In2Ba3Ge2 [Immm]
functional: SOGGA
electronic density of states near the Fermi level (within about 0.4 eV): 0.508 states/eV per atom

CaAl [Cmcm]
functional: r2SCAN meta-GGA
intraband plasma frequency: 4.27 eV
vF,rms: 6.62 ×10⁵ m/s
ρ·λ: 18.9 ×10⁻¹⁶ Ω m²
plasma frequency along the direction where it is lowest: 2.43 eV
maximum plasma frequency: 6.29 eV
figure of merit ρλ along the optimal transport axis: 9.71 ×10⁻¹⁶ Ω m²

FeMn2Hf3 [P4/mmm]
functional: r²SCAN+SOC
magnetocrystalline anisotropy constant: 4.61 MJ/m³
MAE: 0.96 meV per magnetic atom

half-Heusler TiNiSn [F-43m]
functional: vdW-DF2
C33: 174 GPa
C44: 53.5 GPa
C66: 53.5 GPa

CV2, (110)-oriented slab, about 7 Å thick, with Ti for the outermost V
functional: HSE06 hybrid DFT
calculated band gap: 0.00 eV

AlNi5 [P-62m]
functional: HSE06 hybrid DFT
net spin moment: 0.53 μB/atom

Zn2Ti3Sc2 [R3m]
functional: r2SCAN meta-GGA
remark: metallic, and in good metals electrons carry most of the heat
Pugh's ductility index (B/G): 2.08
speed of sound (longitudinal): 5.55 km/s
vt: 3.01 km/s
average sound velocity: 3.36 km/s
θ_Debye: 382 K
κL,min: 0.94 W/(m K)

V8MgO20 [Pm]
functional: PBEsol+DMFT at 600 K
minimum of the magnetic-ion character at the VBM and at the CBM (DMFT, 0 if gapless or if the gap is set by a wide band): 17 %
DMFT quasiparticle weight Z: 0.00

h-boron nitride [P63/mmc], Mg(B)-H(i) associate
functional: HSE06 hybrid DFT
metastable acceptor ionization energy (1-/0): 5.11 eV
metastable transition level ε(1-/0) measured down from the CBM: 0.44 eV
metastable transition level ε(2-/1-) measured from the VBM: 4.77 eV
metastable transition level ε(2-/1-) measured down from the CBM: 0.78 eV

Mg5Au2Ga5 [C2/m]
functional: r2SCAN meta-GGA
average Bader volume of Mg: 6.9 Å3
average Bader volume of Au: 30.5 Å3
average Bader volume of Ga: 26.2 Å3

hexagonal Sb2Te [P-3m1], electron transport
functional: r²SCAN+SOC
remark: The undoped crystal's own electrons and holes change the coefficient by 10 μV/K or more up to 10¹⁹ per cm³ at 300 K, up to 10²⁰ at 600 K and up to 10²⁰ at 900 K, and the second set's often at heavier doping and lower temperature too. Those values, of which some even have their sign reversed, hang on the gap, and on giving electrons and holes the same relaxation time. r2SCAN usually makes a gap too narrow
Seebeck coefficient at room temperature and a carrier concentration of 1e+18 cm⁻³: 26 uV/K
Seebeck coefficient at room temperature and a carrier concentration of 1e+19 cm⁻³: -101 uV/K
Seebeck coefficient at room temperature and a carrier concentration of 1e+20 cm⁻³: -148 uV/K
Seebeck coefficient at room temperature and a carrier concentration of 1e+21 cm⁻³: -37 uV/K

W2NbTa(110) slab [P4/mmm], 6.8 Å film
functional: HSEsol+SOC
electronic density of states near the Fermi level (within about 0.2 eV): 0.713 states/eV per atom